DFT results

r2SCAN+U run on NiCr₃(PO₄)₆ in P1 finished: V/N = 12 Å³ per atom
SevenNet-0 (machine-learned potential) run on WPt₅ in P-62m finished: lowest q = 0 optical phonon frequency ν_opt (minus sign if imaginary) = 58.39 1/cm
HISS run on WC-type ZrS, -2% biaxial strain parallel to (10-10) finished: lowest q = 0 optical phonon frequency ν_opt (minus sign if imaginary) = 351.7 1/cm
r2SCAN meta-GGA run on Ta₂W in Cmcm finished: Vzz at the W nucleus = -1.41 ×10²¹ V/m², tungsten electric field gradient (EFG) asymmetry parameter = 0.91
r2SCAN+rVV10 run on Ba(OH)₂·H₂O in Pmc2₁ finished: vibrational free energy F_vib at T = 50 K = 176 meV per atom, vibrational free energy F_vib at T = 100 K = 175 meV per atom, vibrational free energy F_vib at T = 200 K = 166 meV per atom, vibrational free energy F_vib at T = 298 K = 151 meV per atom, vibrational free energy F_vib at T = 600 K = 79 meV per atom, vibrational free energy F_vib at T = 1000 K = -60 meV per atom
r2SCAN meta-GGA run on Ti₄AlC₂P in P-6m2 finished: mean imaginary dielectric constant ε₂ due to interband transitions at wavelengths of 800 to 2500 nm = 21
r2SCAN meta-GGA run on Zr₂InN in P6₃/mmc finished: average QTAIM atomic volume of Zr = 14.9 Å3, average QTAIM atomic volume of In = 27.4 Å3, average QTAIM atomic volume of N = 12.7 Å3
r2SCAN meta-GGA run on MgNb₂Ni₃ in P4/mmm, +0.8% biaxial strain parallel to (001) finished: calculated band gap Eg = 0.0 eV
r2SCAN meta-GGA run on Yb₅Fe₄Al₁₇Si₆ in P4/mmm finished: aluminum 3p occupation number per atom = 2.1, centroid of the occupied Al 3p PDOS (EF = 0) = -3.84 eV, silicon 3p occupation number per atom = 2.7, centroid of the occupied Si 3p PDOS (EF = 0) = -4.15 eV
r2SCAN+rVV10 run on Zn2Br3Cl in Pmm2 finished: shear modulus μ = 10.1 GPa, modulus of elasticity = 25.9 GPa, Poisson's ratio = 0.28, crystal density = 4.18 g cm⁻³, bulk modulus (K) = 18.1 GPa, A^U = 2.9
r2SCAN meta-GGA run on TaCo₂Pd in P4/mmm finished: L* = 85, a* (CIELAB colour) = 1, colour coordinate b* = 0.00, CIELAB chroma C* = 1
r2SCAN meta-GGA run on RuSbS in P2₁/c finished: slope of the VB edge energy vs. temperature at T = 300 K in a fixed cell = 0.17 meV/K, ZPR_v at fixed lattice constants = 37 meV, electron–phonon renormalisation of the valence band maximum at 300 K with fixed lattice parameters = 67 meV
r2SCAN+rVV10 shifted to the HSE06 gap run on Na₆InBr₈ in Fm-3m finished: direct optical absorption coefficient α at λ = 589 nm = 0.00 per μm, ideal solar conversion efficiency of a 0.5 micron thick PV cell without phonon-assisted absorption = 3.8 %
r2SCAN+rVV10 run on C₆H₁₈Cl₃InO₃S₃ in P-1 finished: formation energy relative to the convex hull = 110 meV per atom, cohesive energy = 3.78 eV/atom, crystal density = 1.95 g cm⁻³
r2SCAN meta-GGA run on Ca₂IrPdZn in Imm2 finished: Tc (μ* = 0.10) = 0.00 K, Tc (μ* = 0.16) = 0.00 K
r2SCAN+rVV10 and HSE06 run on Rb₃NiO₂ in P4₂/mnm finished: high-frequency dielectric constant = 3.19, ionic dielectric constant ε_ion = 9.33, refractive index n = 1.79, refractive index anisotropy (Δn) = 0.032, optical reflectivity at photon energies below Eg = 0.079, electronic contribution to the polarizability = 14.1 Å³ per formula unit
r2SCAN meta-GGA run on Na2LaNpS4 in P2/m finished: average QTAIM atomic volume of Na = 9.7 Å3, average QTAIM atomic volume of La = 21.0 Å3, average QTAIM atomic volume of Np = 21.2 Å3, average QTAIM atomic volume of S = 34.3 Å3
r2SCAN+rVV10 run on C₁₂H₈N₄NiO₂ in P2₁/c finished: nickel 3d occupation number per atom = 8.3, barycentre of the filled part of the Ni 3d band referenced to the valence band edge Ev = -1.77 eV, carbon 2p occupation number per atom = 2.4, barycentre of the filled part of the C 2p band referenced to the valence band edge Ev = -5.75 eV, oxygen 2p occupation number per atom = 4.7, barycentre of the filled part of the O 2p band referenced to the valence band edge Ev = -4.33 eV
r2SCAN meta-GGA run on Sr₂ZnPdO₅ in Cmc2₁ finished: formation energy from the elements = -1.9 eV/atom
r2SCAN+rVV10 run on Al₅S₈ in F-43m finished: V/N = 18 Å³ per atom
r2SCAN meta-GGA run on ScMgSn in Pnma finished: DOS at EF = 0.57 per eV per atom
r2SCAN meta-GGA run on (010)-oriented ZrWO₄ surface in P2/c finished: surface formation energy = 1.3 J m-2
r2SCAN+rVV10 run on Ag₂MnAlSe₄ in I-4 finished: elastic constant C16 = -0.4 GPa
r2SCAN+rVV10 with HSE06 band edges run on orthorhombic CsAgCl₂, F_Cl defect, Wyckoff position 4c at (0, 0.72, 0.25), growth conditions giving the defect its lowest formation energy finished: defect formation energy of the +1 charge state for EF at the valence band edge = -0.54 eV, defect formation energy of the 0 charge state for EF at the valence band edge = 0.15 eV, defect formation energy of the -1 charge state for EF at the valence band edge = 3.35 eV, defect formation energy of the -2 charge state for EF at the valence band edge = 6.17 eV